| Formula | Symmetry | Theory | Cell volume V (Z = 1) [Å³] |
|---|---|---|---|
| HfTaN2 | P-6m2 | PBE | 44.69 |